Simulation summary

Mg2Sc2Se5 [C2/m] was studied in r2SCAN+rVV10, where its unit cell volume (Z = 12) equals 2405 Å³ and its volume per atom equals 22.27 Å³.

Mo [P63/mmc] was studied in MACE-MPA-0 (machine-learned potential), where its unit cell volume equals 32.40 Å³, its number of atoms in the cell equals 2 and its volume per atom equals 16.20 Å³.

tetragonal CuSnS₂ [#99] was studied in LDA, where its unit cell volume equals 76.60 Å³ and its number of formula units Z equals 1.

Within r²SCAN, monoclinic Ag₄ScGaB₂S₈ [#5] is found to have a unit cell volume of 620.3 Å³ and a number of atoms in the cell of 32.